Computed values

We ran r2SCAN+rVV10 on P4/mmm TiAl(101) on Fm-3m CaO(100) and found that its shortest interfacial contact distance is 1.89 Å and its interface dipole potential is 2.83 eV.